Computed values

Formula  Symmetry  System  Theory  Remark  Maximum zone-center phonon frequency (no LO-TO splitting) [1/cm]
rhombohedral Fe4Ni3  R3m, no. 160  -  PET-OMat-S (machine-learned potential)  without LO-TO splitting  289
glaserite-type Na3Fe(PO4)2  -  -  r2SCAN+U  without LO-TO splitting  1175
rhombohedral ScGaCO  R-3m, no. 166  -  HSE06  without LO-TO splitting  671
tetragonal Cs4Li4Te3Se  I4mm, no. 107  -  PBEsol  without LO-TO splitting  324
MgRh3In2  P-3m1  -  PBEsol  without LO-TO splitting  281
La2CuCoO6  R-3  -  r2SCAN+U  has imaginary modes; without LO-TO splitting  619
cubic Fe7Co  Im-3m, no. 229  -  r2SCAN  without LO-TO splitting  314
monoclinic MgAsPN4  Cc, no. 9  -  PET-MAD-S 1.6 (machine-learned potential)  without LO-TO splitting  1086
B20 PtAl  P213  +1.2% uniaxial strain along [111]  MACE-MPA-0 (machine-learned potential)  without LO-TO splitting  302
monoclinic TiMo3N4  P2/m, no. 10  -  PET-MAD-S 1.6 (machine-learned potential)  without LO-TO splitting  538
monoclinic Rb2MoO2S2  C2/c, no. 15  -  r2SCAN+rVV10  without LO-TO splitting  887
Ca4SnSe5  C2/m  -  r2SCAN+rVV10  without LO-TO splitting  228
hexagonal La3Pt2NiIn3  P-62m, no. 189  -  PBEsol  without LO-TO splitting  180
rhombohedral Sr2CuZn  R3m, no. 160  on the lattice of Ba2CuZn  HSE06+D3(BJ)  doubtful: differences from other cells or methods may come from unequal k-meshes, smearings or other settings; without LO-TO splitting  149
tetragonal Sn2PbSi5  P-42m, no. 111  -1.5% uniaxial strain along [001]  PBEsol  without LO-TO splitting  423
orthorhombic ruthenium diboride  Pmmn, no. 59  -1% biaxial strain in the (100) plane  HSE06  without LO-TO splitting  859